{"formula": "cubic CuY2Te4", "sg": "No. 227", "xc": "r²SCAN+rVV10", "shear modulus G [GPa]": 14.7, "Young's modulus E [GPa]": 40.2, "Poisson coefficient": 0.37, "density [g/cm3]": 5.62, "bulk modulus (K) [GPa]": 50.9, "elastic anisotropy (universal index)": 0.02}